crystal  symmetry  method  result
AlAgSc  P-6m2  MACE-MPA-0 (machine-learned potential)  cell volume V (3 atoms) 57.75 Å³; volume per atom 19.25 Å³
K2Hg3S4  Ibam  DFT (r2SCAN)  cell volume V (36 atoms) 967.3 Å³
CuZrF6  C2/m  DFT-PBEsol  volume of the conventional unit cell 256.2 Å³; number of atoms in the cell 16; volume per atom 16.01 Å³
Au2Rh6Ti  Immm  DFT (r2SCAN)  volume of the unit cell (18 atoms) 264.0 Å³; volume per atom 14.67 Å³
Pd2AuIn  P4/mmm  DFT (r2SCAN)  unit cell volume 66.45 Å³; number of atoms in the cell 4
Na3LaTe3  R-3  PET-OMAD-S (machine-learned potential)  cell volume (hexagonal axes) 1460 Å³; number of formula units Z 6
ZnGe2  Cmcm  DFT (r2SCAN)  cell volume V (Z = 4) 253.9 Å³; volume per atom 21.16 Å³
eta′-Sn5Cu6  -  DFT (LDA)  cell volume 739.5 Å³; number of formula units Z 4
Mn2Sr3O5  Immm  DFT-PBEsol  volume of the unit cell 277.3 Å³; number of atoms in the cell 20
SrLaCuTeSe2  Cmcm  r²SCAN+rVV10  cell volume V (24 atoms) 690.0 Å³
PaOF3  Cm  r²SCAN+rVV10  unit cell volume (Z = 2) 131.4 Å³; volume per atom 13.14 Å³
MgCd2STe2  P3m1  DFT (LDA)  cell volume V 179.4 Å³; number of atoms in the cell 6
TcTe7S4O27F  P1  r²SCAN+rVV10  conventional cell volume (40 atoms) 576.4 Å³
FeCs3O3  P21/c  DFT (r2SCAN)  cell volume V (Z = 4) 665.0 Å³
PtSrSi2  R-3m  DFT (r2SCAN)  unit cell volume (hexagonal axes, 12 atoms) 248.2 Å³
Fe7Pt  Im-3m  DFT (r2SCAN)  unit-cell volume (Z = 2) 197.4 Å³; volume per atom 12.34 Å³
AlMnFe2  P4/mmm  DFT (r2SCAN)  volume of the unit cell (4 atoms) 50.44 Å³; volume per atom 12.61 Å³
BiCa4Au4Sb3  P-43m  PET-MAD-S 1.6 (machine-learned potential)  unit cell volume 315.2 Å³; number of formula units Z 1; volume per atom 26.26 Å³
TlIO4 (thallium periodate)  I41/a  hybrid DFT (HSE06)  unit cell volume 471.0 Å³; number of formula units Z 4
FePd  R-3m  MEAM (force field)  unit cell volume (hexagonal axes) 82.11 Å³; number of formula units Z 3; volume per atom 13.69 Å³
Sn2In2Ag7  C2/m  DFT (r2SCAN)  volume of the unit cell 463.1 Å³; number of atoms in the cell 22
SnLa4Sb2  I-42d  DFT (r2SCAN)  cell volume V 934.4 Å³; number of formula units Z 4
Cd3BeTe2Se2  Cmm2  DFT (r2SCAN)  unit-cell volume 455.7 Å³; number of atoms in the cell 16
AlGaSb2  I-42d  r²SCAN+rVV10  unit cell volume 461.1 Å³; number of formula units Z 4
Ag3LiH4F8  R-3m  SevenNet-l3i5 (machine-learned potential)  conventional cell volume (hexagonal axes, 48 atoms) 639.5 Å³
Fe2BiScO6  R3  DFT-PBE  volume of the unit cell (hexagonal axes, 30 atoms) 357.6 Å³; volume per atom 11.92 Å³
VTe4  P4/mcc  PET-MAD-S 1.6 (machine-learned potential)  unit cell volume 291.0 Å³; number of formula units Z 2
CrWB2  I41md  DFT (r2SCAN)  volume of the unit cell 149.4 Å³; number of formula units Z 4
PdNiO3  R3c  r²SCAN+U  cell volume (hexagonal axes) 307.2 Å³; number of atoms in the cell 30
VTaN2  P-6m2  optB86b-vdW  unit cell volume (Z = 1) 38.59 Å³
MgSO4 (magnesium sulfate)  F-43m  DFT-PBE  conventional cell volume (Z = 4) 488.4 Å³; volume per atom 20.35 Å³
NbTaHf2C4  C2/m  DFT-PBE  cell volume V 379.1 Å³; number of atoms in the cell 32